Crystal; Symmetry; Method; Lowest Γ-point phonon frequency excluding acoustic modes (imaginary reported as negative) [cm⁻¹]
Al₇N₂P₅; R3m; PBEsol; 54.59